Simulation summary

r2SCAN+U predicts that Rb<sub>2</sub>KUBr<sub>6</sub> [C2/m] has a V/N of 40.9 Å³ per atom.
HSE06 + spin-orbit coupling predicts that holes in germanium selenide [R-3m] has a (S²σ/τ)_max at room temperature of 5.0 ×10¹⁰ W/(m K² s), a (S²σ/τ)_max at T = 600 K of 11 ×10¹⁰ W/(m K² s) and a (S²σ/τ)_max at T = 900 K of 18 ×10¹⁰ W/(m K² s).
r²SCAN gives Rb<sub>2</sub>CdPuO<sub>6</sub> [Fm-3m] an interband ε<sub>2</sub> at 0.5 eV of 5.1, an interband ε<sub>2</sub> at 0.75 eV of 6.5, an interband ε<sub>2</sub> at 1 eV of 1.1, an interband ε<sub>2</sub> at 1.25 eV of 0.08, an interband ε<sub>2</sub> at 1.5 eV of 0.31 and an interband ε<sub>2</sub> at 2 eV of 0.44.
HSE06 predicts that Mg<sub>4</sub>FeO<sub>5</sub> [P-1] has a computed VBM–CBM gap of 2.86 eV.
HSE06 + spin-orbit coupling gives free carriers (electrons) in TlVO<sub>2</sub>(SO<sub>4</sub>)·3H<sub>2</sub>O [P2<sub>1</sub>] a thermopower S with 1e+18 carriers/cm³ at 900 K of -797 uV/K, a thermopower S with 1e+19 carriers/cm³ at 900 K of -598 uV/K, a thermopower S with 1e+20 carriers/cm³ at 900 K of -400 uV/K and a thermopower S with 1e+21 carriers/cm³ at 900 K of -196 uV/K.
r2SCAN+rVV10 predicts that PbIrBr<sub>6</sub> [C2/m] has a V<sub>zz</sub> at the Pb nucleus of -12.7 ×10²¹ V/m² and a lead electric field gradient (EFG) asymmetry parameter of 0.37.
r2SCAN with HSE06 band edges predicts that Ge on the Cu site in copper cadmium germanium selenide [Pmn2<sub>1</sub>] (in the growth environment that most promotes this defect) has a formation energy E<sub>f</sub> of the defect with charge +3 for a Fermi level at the top of the valence band of 0.79 eV, a formation energy E<sub>f</sub> of the defect with charge +2 for a Fermi level at the top of the valence band of 0.71 eV, a formation energy E<sub>f</sub> of the defect with charge +1 for a Fermi level at the top of the valence band of 0.78 eV, a formation energy E<sub>f</sub> of the defect with charge 0 for a Fermi level at the top of the valence band of 1.71 eV and a formation energy E<sub>f</sub> of the defect with charge -1 for a Fermi level at the top of the valence band of 2.78 eV.
r2SCAN+rVV10 gives hexagonal YSF (0001)/trigonal SrMg<sub>2</sub>Bi<sub>2</sub> (0001) a work of separation per unit area of 0.86 J/m^2, a shortest distance across the interface of 1.93 Å and an interface dipole potential step ΔV of 0.46 eV.
r²SCAN gives Nb<sub>5</sub>GaC<sub>2</sub>(012) [Immm] a surface formation energy of 2.43 J/m^2.
r2SCAN+rVV10 predicts that CuSeF [C2/m] has a phonon cutoff frequency of 318 1/cm, an average phonon frequency of 180 1/cm, a Debye temperature θ<sub>D</sub> from the average phonon frequency of 346 K, a largest gap in the phonon spectrum of 0 1/cm, a zero-point energy (ZPE) of 33.6 meV/atom and a c<sub>v</sub> at 298 K of 0.430 J/(g K).
r²SCAN gives CoZn [Pmma] a Co 3d orbital occupancy per atom of 7.9, a normalized first moment of the occupied Co 3d projected density of states about E<sub>F</sub> of -2.67 eV, a Zn 3d orbital occupancy per atom of 10 and a normalized first moment of the occupied Zn 3d projected density of states about E<sub>F</sub> of -7.80 eV.
r2SCAN+D3(BJ)-ATM gives RbGaCl<sub>3</sub> [C2/m] a CBM effective mass of 0.93 m₀.
HSE06 predicts that Ca<sub>3</sub>GaP<sub>3</sub> [Pnma] has a computed E<sub>g</sub> (direct) of 1.29 eV and a computed band gap with SOC of 1.28 eV.
r²SCAN predicts that CaNiPt2 [R-3m] has a C11 of 257 GPa, a C12 of 110 GPa, a C13 of 89.0 GPa, a C33 of 252 GPa, a C44 of 57.6 GPa and a C14 of 9.3 GPa.
r²SCAN predicts that RhSiTe [P21/c] has an energy offset between the first and second valence bands of 0.00 eV.
vdW-DF predicts that Sn<sub>2</sub>ZnCdTe<sub>4</sub> [P3m1] (biaxially strained by +2% in the (0001) plane) has a computed E<sub>g</sub>^dir of 0.562 eV.
r2SCAN+rVV10 predicts that tetragonal SrS<sub>2</sub> (112)/orthorhombic BiInO<sub>3</sub> (010), fit 2 has a work of separation per unit area of 1.52 J/m^2, a shortest distance across the interface of 2.42 Å and an interface dipole potential step ΔV of -0.437 eV.
r²SCAN predicts that sodalite-type Sr<sub>4</sub>Al<sub>6</sub>O<sub>12</sub>Te has a longitudinal e<sub>max</sub> of 0.28 C/m2, a longitudinal d<sub>max</sub> of 2.8 pC/N, a largest piezoelectric shear constant d of 4.9 pC/N, a hydrostatic d coefficient magnitude of 0.0 pC/N, a maximum longitudinal piezoelectric voltage coefficient of 36.1 mV m/N and a highest electromechanical coupling constant K² (thickness mode) of 0.7 %.
r2SCAN+rVV10 gives Rb<sub>2</sub>AuBi [Cmcm] a Rb 4p orbital occupancy per atom of 6.0, a mean energy of the filled rubidium 4p states measured from the valence band edge of -12.20 eV, an Au 5d orbital occupancy per atom of 9.8, a mean energy of the filled gold 5d states measured from the valence band edge of -3.57 eV, a Bi 6s orbital occupancy per atom of 1.8 and a mean energy of the filled bismuth 6s states measured from the valence band edge of -10.10 eV.
r2SCAN+rVV10 gives Sr<sub>4</sub>AuBi<sub>2</sub>Sb<sub>2</sub> [C2/m] a 4d-projected local density of states at the Fermi level per eV per strontium atom of 0.048, a 5d-projected local density of states at the Fermi level per eV per gold atom of 0.004, a 6s-projected local density of states at the Fermi level per eV per bismuth atom of 0.019, a 6p-projected local density of states at the Fermi level per eV per bismuth atom of 0.21, a 5s-projected local density of states at the Fermi level per eV per antimony atom of 0.003 and a 5p-projected local density of states at the Fermi level per eV per antimony atom of 0.030.
r2SCAN+U predicts that Cs<sub>2</sub>Ni<sub>3</sub>PuF<sub>12</sub> [C2/m] has a Cs 5p orbital occupancy per atom of 6.0, a mean energy of the filled cesium 5p states measured from the valence band edge of -6.55 eV, a Ni 3d orbital occupancy per atom of 8.1, a mean energy of the filled nickel 3d states measured from the valence band edge of -1.98 eV, a Pu 6d orbital occupancy per atom of 1.1 and a mean energy of the filled plutonium 6d states measured from the valence band edge of -5.08 eV.
r²SCAN predicts that Hf2ZrNi4Bi2Sb2 [I-42m] has a bulk modulus K of 113 GPa.
r²SCAN gives Hf6MnP2 [P-62m] a highest spin moment in any atom-centred sphere of 2.36 μB.
HSEsol predicts that Zr<sub>2</sub>N [P-3m1] has a V/N of 16.0 Å³ per atom.